DFT results

- Ba8Si6Bi in No. 60: DFT-r2SCAN magnetization 0.022 T, degree of spin polarisation at the Fermi energy 53 %
- hexagonal Sb2Te in P-3m1: RPBE (remark: on (0001)) EDL capacitance calculated with the RPBE functional 10.8 μF/cm², zero-charge potential calculated with the RPBE functional -0.59 V
- Cs3PS3 in No. 160, -1.5% uniaxial strain along [1-100]: DFT-HSE06 theoretical E_gap 3.30 eV
- K3Sm2TbSe6 in No. 12: r2SCAN+rVV10 (remark: 4f levels left out) theoretical smallest direct gap 2.63 eV
- Ba2IrAu in No. 11: DFT-r2SCAN elastic constant C46 1.3 GPa
- Cs3KAg2As2 in Pm: DFT-PBEsol theoretical E_gap 0.97 eV
- SrFeN3 in Cmcm: DFT-r2SCAN AFM ordering temperature (TN) 1200 K, mean-field transition temperature TMF 2220 K, ΘCW -629 K, spin wave (SW) bandwidth WSW 665 meV, speed of the fastest magnons 180 km/s, slowest magnon speed 32 km/s
- YCuSe2 in C2/m, at 300 K: DFT-r2SCAN a-axis κph within one 100 nm crystallite 1.3 W/m-K, grain-interior phonon thermal conductivity parallel to b at 100 nm grain size 2.5 W/m-K, phonon thermal conductivity in the c direction inside one 100 nm grain 1.3 W/m-K
- Zn2TeS in P-4m2, at 300 K: DFT-r2SCAN median free path of the heat carriers 160 nm, median heat-carrier speed 2.2 km/s, median τ of heat-carrying phonons 75 ps
- Zr2TaMoGe2 in No. 26: OFR2 (remark: doubtful: it includes the strain energy of another functional's geometry) formation energy -0.69 eV/atom
- AgCuGa2S2Te2 in No. 5: DFT-HSE06 formation energy -0.49 eV/atom
- Ca4As2BrI in No. 166: DFT (LDA) lowest zone-centre optic mode frequency (negative when imaginary) 51.52 1/cm
- cadmium(II) chromate in No. 63: DFT-r2SCAN average atomic basin volume of cadmium from Bader analysis 14.2 Å3, average atomic basin volume of chromium from Bader analysis 7.3 Å3, average atomic basin volume of oxygen from Bader analysis 15.9 Å3
- ZnIn4P4S in No. 160, (11-20) surface: r2SCAN+rVV10 surface ionization potential (IP) 5.43 eV
- KCeCl5 in No. 15: r2SCAN+rVV10 elastic constant C46 -2.4 GPa
- CsErZnSe3 in No. 63, aluminum on the zinc site, in the growth that favours it most: r2SCAN+rVV10 with HSE06 band edges (remark: further charges may be stable) E_form (EF at midgap) 0.03 eV